Compound; Symmetry; Theory; Result
orthorhombic AlBe2LiS5Zn; Cmc21, no. 36; r2SCAN+rVV10; unit cell volume (Z = 4) 691.2 Å³
Ni2NbO5; Cc; r2SCAN+U; "unit cell volume 340.2 Å³; number of formula units Z 4"
monoclinic Co5Ir; C2/m, no. 12; DFT-r2SCAN; "unit cell volume 139.7 Å³; number of formula units Z 2"
cubic OSiTi3; Pm-3m, no. 221; AM05; "unit cell volume 65.20 Å³; number of atoms in the cell 5"
cubic MoRuTaW; F-43m, no. 216; DFT-PBEsol; "unit cell volume 246.8 Å³; number of formula units Z 4; volume per atom 15.42 Å³"
rhombohedral Ba2O12V3Zr2; R-3, no. 148; DFT-PBEsol; "unit cell volume (hexagonal axes) 688.8 Å³; number of formula units Z 3"
Hf2MnRh; P4/mmm; PET-OMat-S (machine-learned potential); "unit cell volume (4 atoms) 65.81 Å³; volume per atom 16.45 Å³"
trigonal Br3Fr2K; P-3m1, no. 164; PET-MAD-S 1.6 (machine-learned potential); unit cell volume (6 atoms) 275.0 Å³
trigonal NbSeTe; P-3m1, no. 164; rVV10; "unit cell volume 304.5 Å³; number of formula units Z 4"
tetragonal ordered HgS0.8Te0.2; I-4m2, no. 119; Stillinger-Weber (force field); unit cell volume (20 atoms) 532.2 Å³
tetragonal Co2Cr; I4/mmm, no. 139; DFT-PBEsol; "unit cell volume 61.51 Å³; number of atoms in the cell 6"
cubic BaCoP; P213, no. 198; DFT-PBE; "unit cell volume 251.0 Å³; number of formula units Z 4"